Calculated properties

r²SCAN gives the Y-Ag-Zn compound YAg7Zn5 (space group Imm2, No. 44) a resistivity times mean free path along worst axis of 14.4 ×10⁻¹⁶ Ω m².

r²SCAN predicts that the La-Y-Cu-Zn compound LaYCuZn (space group P4mm, No. 99) has a resistivity times mean free path along worst axis of 18.5 ×10⁻¹⁶ Ω m² and a spin polarisation of current of -7 %.

r²SCAN gives calcium lanthanum platinum germanide (CaLaPt5Ge2) (space group P4/mmm, No. 123) a resistivity times mean free path along worst axis of 33.5 ×10⁻¹⁶ Ω m².

r²SCAN gives the Fe-Co compound FeCo3 (space group Imma, No. 74) a resistivity times mean free path along worst axis of 11.5 ×10⁻¹⁶ Ω m² and a spin polarisation of current of 61 %.